DFT results

In1 La3 Ru1 (Pm-3m) by r²SCAN -> density 6.46 g/cm^3, cohesive energy 4.52 eV atom⁻¹, D(EF) 0.88 per eV per atom
B3 O6 Sb1 (C2) by r²SCAN+rVV10 -> density 3.89 g/cm^3, energy relative to competing phases -23 meV per atom, cohesive energy 6.20 eV atom⁻¹
Br1 Cd1 F1 (Pnma) by r²SCAN -> density 5.23 g/cm^3, energy relative to competing phases 46 meV per atom, cohesive energy 2.83 eV atom⁻¹
SrOsO3 (Pnma) by r²SCAN -> density 8.77 g/cm^3, energy relative to competing phases 68 meV per atom, cohesive energy 5.62 eV atom⁻¹, D(EF) 0.22 per eV per atom
Br4 Fr4 I1 Tl1 (P4mm) by r²SCAN+rVV10 -> density 6.39 g/cm^3, energy relative to competing phases 9 meV per atom
Cu2 Si2 Y1 (I4/mmm) by r²SCAN -> density 5.80 g/cm^3, cohesive energy 4.88 eV atom⁻¹, D(EF) 0.23 per eV per atom
B1 K1 N2 Na2 (I4/mmm) by rev-vdW-DF2 -> density 2.25 g/cm^3, energy relative to competing phases -34 meV per atom
Na3 O1 S3 V1 (Cmc2_1) by r²SCAN -> density 2.29 g/cm^3, energy relative to competing phases -26 meV per atom, cohesive energy 4.02 eV atom⁻¹
Au1 Bi2 Pr3 Tm3 (P-62m) by r²SCAN -> density 9.51 g/cm^3, D(EF) 0.762 per eV per atom
Li1 Mn2 Sb2 (P-4m2) by r²SCAN -> density 4.65 g/cm^3, cohesive energy 2.85 eV atom⁻¹, D(EF) 0.25 per eV per atom
Ge1 N1 Nb3 (Cmcm) by r²SCAN -> density 8.38 g/cm^3, energy relative to competing phases 28 meV per atom, cohesive energy 6.43 eV atom⁻¹, D(EF) 0.40 per eV per atom
Ca9Ag2Zn7 (Pmmm) by r²SCAN -> density 3.34 g/cm^3, energy relative to competing phases 65 meV per atom, cohesive energy 2.14 eV atom⁻¹, D(EF) 0.70 per eV per atom
Pd5SnP (P4/mmm) by r²SCAN -> density 10.37 g/cm^3, energy relative to competing phases -35 meV per atom, cohesive energy 4.43 eV atom⁻¹, D(EF) 0.44 per eV per atom
FeCr2O8 (C2/m) by r²SCAN+U -> density 3.22 g/cm^3
L12 ScPd3 by r²SCAN -> density 9.64 g/cm^3, cohesive energy 4.95 eV atom⁻¹, D(EF) 0.59 per eV per atom
As1 Fe1 Sb1 (Pmn2_1) by r²SCAN -> density 7.57 g/cm^3, D(EF) 0.58 per eV per atom
Ni1 O6 Pt1 Sr3 (R-3c) by r²SCAN -> density 6.86 g/cm^3, energy relative to competing phases -3 meV per atom, cohesive energy 5.12 eV atom⁻¹
Cd1 In1 Pt4 Tm2 (P4/mmm) by PBE -> density 14.58 g/cm^3, energy relative to competing phases 32 meV per atom, D(EF) 0.46 per eV per atom
HfW3O8 (P3m1) by r²SCAN -> density 10.29 g/cm^3, energy relative to competing phases 30 meV per atom, cohesive energy 6.91 eV atom⁻¹
Gd1 Pd6 Tl1 (Fm-3m) by r²SCAN -> density 12.25 g/cm^3, energy relative to competing phases 19 meV per atom, cohesive energy 4.37 eV atom⁻¹, D(EF) 0.37 per eV per atom
Fe1 O6 Sr2 W1 (C2/m) by r²SCAN+U -> density 6.69 g/cm^3
GdPd3Te4 (Pm-3n) by r²SCAN -> density 7.78 g/cm^3, energy relative to competing phases 121 meV per atom, cohesive energy 3.84 eV atom⁻¹, D(EF) 0.35 per eV per atom
Cl4 Cs2 Hg1 (Ama2) by r²SCAN+rVV10 -> density 3.87 g/cm^3, cohesive energy 2.78 eV atom⁻¹
Ge1 O3 Si1 (R-3) by rev-vdW-DF2 -> density 3.97 g/cm^3, energy relative to competing phases 67 meV per atom
H1 Zr1 (P-43n), no spin by r²SCAN -> density 6.15 g/cm^3, cohesive energy 4.43 eV atom⁻¹, D(EF) 0.33 per eV per atom
C2 Re2 V1 (Cmcm) by r²SCAN -> density 13.97 g/cm^3, energy relative to competing phases 367 meV per atom, cohesive energy 6.92 eV atom⁻¹, D(EF) 0.42 per eV per atom
Ba1 Sb4 Te3 (P4/mmm) by PBEsol -> density 6.35 g/cm^3, D(EF) 0.58 per eV per atom
Ge2 In1 La2 (P4/mbm) by PBE -> density 6.69 g/cm^3, energy relative to competing phases -34 meV per atom, cohesive energy 4.42 eV atom⁻¹, D(EF) 0.52 per eV per atom
B2 Cu2 S3 (P31m) by PBE -> density 3.85 g/cm^3, cohesive energy 4.36 eV atom⁻¹
Cr1 O6 V3 (R3) by r²SCAN+U -> density 4.97 g/cm^3, energy relative to competing phases 3 meV per atom
CsAgAlF6 (C2/c) by r²SCAN -> density 4.52 g/cm^3, energy relative to competing phases -11 meV per atom, cohesive energy 4.27 eV atom⁻¹
corderoite (Hg3S2Cl2) by r²SCAN -> density 6.60 g/cm^3, energy relative to competing phases -64 meV per atom, cohesive energy 1.96 eV atom⁻¹; vs measured: density = 6.9 g/cm³ (α (corderoite), body-centred cubic, from X-ray cell)